First-principles data

Formula; Symmetry; Functional; Result
orthorhombic O1 Zn1 Zr3; Cmcm, No. 63; DFT (r2SCAN); "plasma energy ħω_p 3.5 eV; ⟨v_F²⟩^(1/2) 0.36 ×10⁶ m/s; ω_log 17 meV; λ-weighted rms phonon frequency √⟨ω²⟩ 21 meV; product λ⟨ω²⟩ of electron-phonon coupling strength and mean-square phonon energy 230 meV²; median phonon energy weighted by α²F(ω)/ω 18 meV"
orthorhombic Al1 Lu1 Si1; Cmcm, No. 63; DFT (r2SCAN); "plasma energy ħω_p 4.5 eV; ⟨v_F²⟩^(1/2) 0.74 ×10⁶ m/s; ω_log 21 meV; λ-weighted rms phonon frequency √⟨ω²⟩ 27 meV; product λ⟨ω²⟩ of electron-phonon coupling strength and mean-square phonon energy 200 meV²; median phonon energy weighted by α²F(ω)/ω 26 meV"
D022 HfAl3; I4/mmm; DFT (r2SCAN); "plasma energy ħω_p 5.0 eV; ⟨v_F²⟩^(1/2) 0.75 ×10⁶ m/s; ω_log 24 meV; λ-weighted rms phonon frequency √⟨ω²⟩ 29 meV; product λ⟨ω²⟩ of electron-phonon coupling strength and mean-square phonon energy 170 meV²; median phonon energy weighted by α²F(ω)/ω 28 meV"
RhZn; Pm-3m; DFT (r2SCAN); "plasma energy ħω_p 7.3 eV; ⟨v_F²⟩^(1/2) 0.78 ×10⁶ m/s; spin-summed Fermi-level DOS 0.45 per eV per atom; electron-phonon coupling strength 0.21; λ_tr 0.22; phonon energy ħω where cumulative λ_tr(ω) reaches λ_tr/2 14 meV"
tetragonal B1 Ru1 Sr1; P4/nmm, No. 129; DFT (r2SCAN); "plasma energy ħω_p along a 4.2 eV; ω_p (E ∥ c) 1.5 eV"
rhombohedral B2 Ca3 Ni6 Pd1; R3̄m, No. 166; DFT (r2SCAN); "plasma energy ħω_p 2.6 eV; ⟨v_F²⟩^(1/2) 0.41 ×10⁶ m/s; ω_log 24 meV; λ-weighted rms phonon frequency √⟨ω²⟩ 36 meV; product λ⟨ω²⟩ of electron-phonon coupling strength and mean-square phonon energy 160 meV²; median phonon energy weighted by α²F(ω)/ω 22 meV"
orthorhombic Pd2 Zn1; Pnma, No. 62; DFT (r2SCAN); "plasma energy ħω_p 4.6 eV; ⟨v_F²⟩^(1/2) 0.72 ×10⁶ m/s; spin-summed Fermi-level DOS 0.23 per eV per atom; electron-phonon coupling strength 0.12; λ_tr 0.12; phonon energy ħω where cumulative λ_tr(ω) reaches λ_tr/2 13 meV"
Ta₂GaC MAX phase; -; DFT (r2SCAN); "plasma energy ħω_p 5.0 eV; ⟨v_F²⟩^(1/2) 0.59 ×10⁶ m/s; spin-summed Fermi-level DOS 0.39 per eV per atom; electron-phonon coupling strength 0.44; λ_tr 0.46; phonon energy ħω where cumulative λ_tr(ω) reaches λ_tr/2 17 meV"
orthorhombic Fe3 Pt5; Cmmm, No. 65; DFT (PBEsol); "Drude plasma frequency for carriers of each spin separately 2.1 eV; single-spin density of states at the Fermi energy 0.34 per eV per atom; λ_e-ph (spin-up and spin-down carriers, each) 0.27; transport EPC parameter in each spin channel 0.28"
Hf₂TlC MAX phase; -; PBEsol+SOC; "plasma energy ħω_p along a 4.7 eV; ω_p (E ∥ c) 1.6 eV"
trigonal C3 Hf2 Nb1; P3̄m1, No. 164; PBEsol+SOC; "plasma energy ħω_p 4.7 eV; ⟨v_F²⟩^(1/2) 0.61 ×10⁶ m/s; spin-summed Fermi-level DOS 0.27 per eV per atom; electron-phonon coupling strength 0.47; λ_tr 0.54; phonon energy ħω where cumulative λ_tr(ω) reaches λ_tr/2 27 meV"
cubic palladium diantimonide; Pa3̄, No. 205; PBEsol+SOC; "plasma energy ħω_p 2.8 eV; ⟨v_F²⟩^(1/2) 0.48 ×10⁶ m/s; spin-summed Fermi-level DOS 0.30 per eV per atom; electron-phonon coupling strength 0.29; λ_tr 0.28; phonon energy ħω where cumulative λ_tr(ω) reaches λ_tr/2 12 meV"
tetragonal Ge1 Ir2 La1 Si1; I4mm, No. 107; PBEsol+SOC; "plasma energy ħω_p 3.8 eV; ⟨v_F²⟩^(1/2) 0.51 ×10⁶ m/s; ω_log 17 meV; λ-weighted rms phonon frequency √⟨ω²⟩ 22 meV; product λ⟨ω²⟩ of electron-phonon coupling strength and mean-square phonon energy 140 meV²; median phonon energy weighted by α²F(ω)/ω 15 meV"
hexagonal Au2 Th1; P6/mmm, No. 191; DFT (r2SCAN); "plasma energy ħω_p 4.6 eV; ⟨v_F²⟩^(1/2) 0.60 ×10⁶ m/s; spin-summed Fermi-level DOS 0.51 per eV per atom; electron-phonon coupling strength 0.39; λ_tr 0.39; phonon energy ħω where cumulative λ_tr(ω) reaches λ_tr/2 8.9 meV"
V5SiB2; I4/mcm; DFT (r2SCAN); "plasma energy ħω_p 3.1 eV; ⟨v_F²⟩^(1/2) 0.31 ×10⁶ m/s; spin-summed Fermi-level DOS 0.41 per eV per atom; electron-phonon coupling strength 0.21; λ_tr 0.22; phonon energy ħω where cumulative λ_tr(ω) reaches λ_tr/2 34 meV"
hexagonal Nb3 S6 Sn1; P6₃22, No. 182; PBEsol+SOC; "plasma energy ħω_p along a 2.7 eV; ω_p (E ∥ c) 0.77 eV"